[BEEF-vdW] rhombohedral RuNi2Ge4 (space group R-3m, no. 166): formation energy from the elements = -0.12 eV atom⁻¹
[r2SCAN+rVV10] C16H17ClO (space group P-1): formation energy from the elements = -0.12 eV atom⁻¹
[r2SCAN+SOC] rhombohedral MoZn3Ga3 (space group R-3m, no. 166): formation energy from the elements = -0.06 eV atom⁻¹
[MACE-MPA-0 (machine-learned potential)] rhombohedral Hg4MgSe2Te3 (space group R3m, no. 160): formation energy from the elements = -0.37 eV atom⁻¹
[r²SCAN] orthorhombic EuPdCd (space group Pnma, no. 62): formation energy from the elements = -0.65 eV atom⁻¹
[r²SCAN] monoclinic Sr2Ir2Si2B (space group C2/m, no. 12): formation energy from the elements = -0.80 eV atom⁻¹
[r²SCAN] rhombohedral ScHf4C3N2 (space group R-3m, no. 166): formation energy from the elements = -1.52 eV atom⁻¹
[r2SCAN+D3(BJ)] monoclinic Bi2Sb3GaTe9 (space group Cm, no. 8): formation energy from the elements = -0.18 eV atom⁻¹
[r²SCAN] orthorhombic Rh2Si (space group Pnma, no. 62): formation energy from the elements = -0.74 eV atom⁻¹
[r²SCAN] rhombohedral Cu2Au4AlSb (space group R-3m, no. 166): formation energy from the elements = -0.06 eV atom⁻¹
[HSE06+D3(BJ)] monoclinic Ta2Te2Se (space group C2/m, no. 12) (remark: doubtful: it includes the strain energy of another functional's geometry): formation energy from the elements = -0.57 eV atom⁻¹
[r2SCAN+rVV10] Cd0.25Mn0.75Se (space group P63mc, no. 186), random alloy: formation energy from the elements = -0.85 eV atom⁻¹
[r2SCAN+rVV10] monoclinic Ba3Pb2S7 (space group P21/c, no. 14): formation energy from the elements = -1.34 eV atom⁻¹
[BLYP] monoclinic Bi2GaS4I (space group C2/m, no. 12) (remark: doubtful: it includes the strain energy of another functional's geometry): formation energy from the elements = -0.34 eV atom⁻¹
[MACE-MPA-0 (machine-learned potential)] monoclinic Mg3Pt6CoNi2 (space group C2/m, no. 12): formation energy from the elements = -0.46 eV atom⁻¹
[HSE] orthorhombic Ru2Ni4CoCu (space group C222, no. 21): formation energy from the elements = 0.41 eV atom⁻¹
[r²SCAN] orthorhombic NbIrSi2 (space group Pmc21, no. 26): formation energy from the elements = -0.43 eV atom⁻¹
[rev-vdW-DF2] rhombohedral Sn2SeI2 (space group R-3m, no. 166): formation energy from the elements = -0.49 eV atom⁻¹
[r²SCAN] Hf0.5Zr1.5CuSb3 (space group P-4m2), random alloy: formation energy from the elements = -0.49 eV atom⁻¹
[r2SCAN+rVV10] tetragonal Co4Pt (space group I4/m, no. 87): formation energy from the elements = -0.03 eV atom⁻¹
[r²SCAN] Y6Pd2In (space group Immm): formation energy from the elements = -0.59 eV atom⁻¹
[LDA] trigonal ZrTiSe2Te2 (space group P-3m1, no. 164) (remark: doubtful: it includes the strain energy of another functional's geometry): formation energy from the elements = -1.02 eV atom⁻¹
[optB86b-vdW] Sc8In2AlGa (space group Imm2) (remark: doubtful: it includes the strain energy of another functional's geometry): formation energy from the elements = -0.41 eV atom⁻¹
[vdW-DF2] scheelite lithium gadolinium fluoride: formation energy from the elements = -4.04 eV atom⁻¹